According to HSE06+D3(BJ), monoclinic Zr₂Hf₂Se₇Te (Cm, #8) has a unit cell volume (24 atoms) of 584.6 Å³ and a volume per atom of 24.36 Å³.
According to WC, orthorhombic ScZrY₂P₂ (Immm, #71) has a unit cell volume of 243.0 Å³ and a number of atoms in the cell of 12.
According to r2SCAN+rVV10, trigonal CaI₂ (P-3m1, #164) has a unit cell volume of 120.5 Å³, a number of formula units Z of 1 and a volume per atom of 40.18 Å³.
According to r2SCAN, rhombohedral TiAl₂NiO₆ (R3, #146) has a unit cell volume (hexagonal axes, 30 atoms) of 277.2 Å³.
At the HSE06 level, monoclinic GaMg₃LiO₅ (C2/m, #12) shows a unit cell volume (Z = 4) of 362.0 Å³.
At the PBEsol level, monoclinic VPtGeSi (Pm, #6) shows a unit cell volume of 119.2 Å³ and a number of atoms in the cell of 8.
At the LDA level, orthorhombic Pt₃Ru (Pmmm, #47) shows a unit cell volume (4 atoms) of 57.03 Å³.
According to revPBE, gamma-ZrH has a unit cell volume of 52.96 Å³, a number of formula units Z of 2 and a volume per atom of 13.24 Å³.
According to PBE, Hf3ZrN4 (Pm-3m) has a unit cell volume of 94.53 Å³ and a number of atoms in the cell of 8.
According to optB86b-vdW, rhombohedral HfSBr (R3m, #160) has a unit cell volume (hexagonal axes, Z = 3) of 207.5 Å³.
At the r2SCAN level, Fe2SiB2 (P4/mbm) shows a unit cell volume of 84.80 Å³ and a number of atoms in the cell of 10.
At the SevenNet-0 (machine-learned potential) level, trigonal Ti₂ZrN₃ (P-3m1, #164) shows a unit cell volume of 62.96 Å³, a number of formula units Z of 1 and a volume per atom of 10.49 Å³.
According to PBEsol, rhombohedral Al₂InLaO₆ (R32, #155) has a unit cell volume (hexagonal axes) of 315.3 Å³, a number of formula units Z of 3 and a volume per atom of 10.51 Å³.
At the vdW-DF-C09 level, trigonal La₂GeBr₂ (P-3m1, #164) shows a unit cell volume (5 atoms) of 158.8 Å³ and a volume per atom of 31.76 Å³.
At the SevenNet-0 (machine-learned potential) level, SnTe3 (P4/mmm) shows a unit cell volume of 130.1 Å³ and a number of atoms in the cell of 4.
According to r2SCAN, SrLaBiZrO6 (R3) has a unit cell volume (hexagonal axes, 30 atoms) of 478.7 Å³ and a volume per atom of 15.96 Å³.
At the r2SCAN level, rhombohedral SnScO₂ (R-3m, #166) shows a unit cell volume (hexagonal axes, Z = 3) of 178.4 Å³ and a volume per atom of 14.87 Å³.
According to rev-vdW-DF2, hexagonal InBP₂ (P-6m2, #187) has a unit cell volume (Z = 1) of 92.45 Å³.
At the r2SCAN+U level, Ca2NiF6 (P42/mnm) shows a unit cell volume (18 atoms) of 254.2 Å³ and a volume per atom of 14.12 Å³.
According to r2SCAN, hexagonal Hf₂CrN₄ (P6₃/mmc, #194) has a unit cell volume of 161.0 Å³ and a number of formula units Z of 2.
At the vdW-DF2 level, hexagonal OsTiP (P-62m, #189) shows a unit cell volume (Z = 3) of 134.9 Å³.
At the r2SCAN+U level, monoclinic TcVO₄ (Pc, #7) shows a unit cell volume of 124.2 Å³, a number of formula units Z of 2 and a volume per atom of 10.35 Å³.
At the rev-vdW-DF2 level, monoclinic Pt₂TiSe₅Te (Cm, #8) shows a unit cell volume of 416.8 Å³ and a number of atoms in the cell of 18.
According to PBEsol, tetragonal RhZr₂Mg (P4mm, #99) has a unit cell volume (4 atoms) of 76.62 Å³ and a volume per atom of 19.15 Å³.